{"formula": "orthorhombic Zn2InSb2", "sg": "Fmm2, No. 42", "xc": "PBEsol", "volume of the conventional unit cell (40 atoms) [Å³]": 993.6}
{"formula": "EuScSb", "sg": "I4/mmm", "xc": "r2SCAN+rVV10", "volume of the conventional unit cell [Å³]": 337.3, "number of atoms in the cell": 12}
{"formula": "monoclinic BeHg3S2Te2", "sg": "Cm, No. 8", "xc": "r2SCAN+D3(BJ)", "unit-cell volume (Z = 2) [Å³]": 429.2}
{"formula": "orthorhombic Ca3PbPo4", "sg": "Pmmm, No. 47", "xc": "r2SCAN+rVV10", "unit cell volume (Z = 1) [Å³]": 280.0}
{"formula": "YPtAs", "sg": "P-6m2", "xc": "PBEsol+SOC", "unit cell volume (3 atoms) [Å³]": 59.18}
{"formula": "ε-TiO", "xc": "PBEsol", "unit cell volume [Å³]": 60.80, "number of atoms in the cell": 6}
{"formula": "La2Mn2O3S2", "sg": "I4/mmm", "xc": "PET-OMat-S (machine-learned potential)", "cell volume V [Å³]": 314.7, "number of atoms in the cell": 18}
{"formula": "monoclinic TlSbO2", "sg": "P2_1/m, No. 11", "xc": "r2SCAN+rVV10", "volume of the unit cell (8 atoms) [Å³]": 163.8}
{"formula": "monoclinic Y4HfZrN6", "sg": "C2/m, No. 12", "xc": "MACE-MPA-0 (machine-learned potential)", "unit cell volume [Å³]": 328.4, "number of formula units Z": 2}
{"formula": "trigonal Tl3ClBr2", "sg": "P-3m1, No. 164", "xc": "r2SCAN", "unit-cell volume [Å³]": 215.6, "number of formula units Z": 1}
{"formula": "hexagonal Y3NiGa3Si2", "sg": "P-62m, No. 189", "xc": "r2SCAN", "unit cell volume [Å³]": 168.2, "number of atoms in the cell": 9}
{"formula": "tetragonal Zr2Sn", "sg": "P4/nmm, No. 129", "xc": "r2SCAN", "cell volume (6 atoms) [Å³]": 138.1, "volume per atom [Å³]": 23.02}